Calculated properties

## Cl$_{6}$CsPd$_{2}$Rb [Fm$\bar{3}$m], double counting: following, kelvin: 600
PBEsol+DMFT at 600 K, paramagnetic results
computed paramagnetic-phase band gap from dynamical mean-field theory: 0.0 eV
DMFT mass enhancement 1/Z: 1.3
Sommerfeld parameter γ per f.u. in dynamical mean-field theory (DMFT): 6.6 mJ/(mol K²)
largest persistent on-site moment along one axis in the paramagnetic DMFT solution: 0.2 Bohr magnetons
largest equal-time local moment ⟨m_z²⟩^(1/2) from dynamical mean-field theory (DMFT): 1.03 Bohr magnetons

## EuPt$_{2}$Sb$_{2}$ [P4/nmm]
r2SCAN results
mass per unit volume: 11.36 g/cm³
formation energy ΔE$_{cp}$ relative to the most competing phases: 16 meV atom⁻¹
energy of cohesion: 4.59 eV per atom
total DOS at the Fermi energy: 0.60 per eV per atom

## KLiTe [P4/nmm]
r2SCAN results
electronic contribution to the dielectric constant from r2SCAN: 4.12

## Mg$_{2}$N$_{2}$Zn [P6$_{3}$/mmc]
HSE06 results
V/N: 12 Å³/atom

## Tl3PS4 [P-1]
r²SCAN+rVV10 results
mass per unit volume: 6.23 g/cm³
formation energy ΔE$_{cp}$ relative to the most competing phases: 13 meV atom⁻¹
energy of cohesion: 3.36 eV per atom
lab value: Tl3PS4 (K3PS4 type, Pnma): density = 6.04 g/cm³ (X-ray density, X-ray diffraction)

## ordered PbS$_{0.75}$Se$_{0.25}$ [Cmmm], under biaxial strain of +3% in the (001) plane
HSE06 results
computed band gap: 0.8 eV

## gamma-TiAl [P4/mmm], at 4 GPa
r2SCAN results
V/N: 16 Å³/atom

## trirutile Bi$_{2}$MgO$_{6}$
MACE-MPA-0+D3(BJ) (machine-learned potential) results
V/N: 13 Å³/atom

## Ga4P2AsSb [Cm], (010) surface, 4.0 Å film
PET-OMat-S (machine-learned potential) results
surface energy per unit area: 0.4 J m⁻²

## Bi$_{2}$Th [P4/nmm]
r²SCAN+rVV10, from the optical spectrum results
intraband plasma frequency: 4.61 eV

## CMg$_{5}$Si$_{2}$Ti$_{2}$ [P$\bar{3}$m1]
r2SCAN results
magnetic moment: 0.0 Bohr magnetons per atom

## CaN$_{4}$SrTi$_{2}$ [P4/nmm]
r2SCAN results
mass per unit volume: 4.15 g/cm³
energy of cohesion: 5.67 eV per atom

## HfZrCSi [P4/mmm]
PET-OMat-S (machine-learned potential) results
lowest Γ-point phonon frequency excluding acoustic modes (imaginary reported as negative): -29.18 1/cm

## lithium thioantimonate (Li$_{3}$SbS$_{4}$) [I$\bar{4}$3m]
HSE06 results
E$_{f}$: -0.8 eV per atom

## fluorite cadmium fluoride [Fm$\bar{3}$m], at a pressure of 5 GPa
LDA results
directionally averaged hole effective mass (harmonic mean): 2.859 m₀

## Ca2LuBiO6 [R-3]
r2SCAN results
electronic dielectric constant: 4.29